DFT results

CuPS3 (P4_2/mnm)
functional: r²SCAN
ΔHf: -0.31 eV atom⁻¹

C6H8P2O4 (P2_1/c)
functional: DFT-LDA
remark: doubtful: it includes the strain energy of another functional's geometry
ΔHf: -0.43 eV atom⁻¹

MoS0.733Te1.267 (P6_3/mmc), statistically disordered mixed crystal
functional: r2SCAN+rVV10
ΔHf: -0.53 eV atom⁻¹

PtAg2Cu3 (P-6m2)
functional: RPA@r2SCAN
ΔHf: 0.01 eV atom⁻¹

C2H8ClN (C2/m)
functional: r2SCAN+D4
ΔHf: -0.37 eV atom⁻¹

MnCr3P4O16 (Pm)
functional: r2SCAN+U
ΔHf: -2.41 eV atom⁻¹

SrAlInSnO6 (R3)
functional: SevenNet-l3i5 (machine-learned potential)
ΔHf: -2.18 eV atom⁻¹

GdLi2IO6 (R-3)
functional: r²SCAN
ΔHf: -1.88 eV atom⁻¹

Li3SiF7 (Cm)
functional: MS0
remark: doubtful: it includes the strain energy of another functional's geometry
ΔHf: -3.03 eV atom⁻¹

Pb3TlCs4F12 (Im-3m)
functional: r²SCAN
ΔHf: -2.60 eV atom⁻¹

Sr2SCl2 (P-3m1)
functional: PET-OMat-S+D3(BJ) (machine-learned potential)
ΔHf: -2.57 eV atom⁻¹

VWGe2Si2 (Amm2)
functional: DFT-LDA
remark: doubtful: it includes the strain energy of another functional's geometry
ΔHf: -0.27 eV atom⁻¹